Simulation summary

compound; symmetry; method; remark; RPBE energy barrier for N2 dissociation from the molecularly adsorbed state [eV]; RPBE dissociative adsorption energy of N2 (adjacent fragments) [eV]
orthorhombic ThOs2Si(010) surface; Cmcm, #63; RPBE; on the Th side of (010), next to Os and Th; 0.43; -1.66